Calculated properties

r²SCAN gives MgAl2S4 (I-42d) a unit-cell volume (28 atoms) of 669.2 Å³ and a volume per atom of 23.90 Å³.
r2SCAN+rVV10 gives NaWO2N (C2/c) a unit-cell volume of 584.8 Å³ and a number of atoms in the cell of 40.
r2SCAN+rVV10 predicts that GdSiI (P-3m1) has a volume of the unit cell of 166.6 Å³ and a number of formula units Z of 2.
r²SCAN gives Ir2PtGa3 (P4/mmm) a volume of the conventional unit cell of 85.30 Å³, a number of atoms in the cell of 6 and a volume per atom of 14.22 Å³.
PBEsol gives LaCoAlGa (Cmc21) a unit-cell volume (Z = 4) of 289.0 Å³.
r2SCAN+U predicts that Li3CoCr2O6 (C2/m) has a conventional cell volume (Z = 2) of 203.5 Å³ and a volume per atom of 8.480 Å³.
r²SCAN gives MgTi2WN4 (P63/mmc) a cell volume V (16 atoms) of 157.0 Å³.
HSEsol predicts that Mg4HgAl2Te8 (I-4m2) has a conventional cell volume of 969.6 Å³ and a number of atoms in the cell of 30.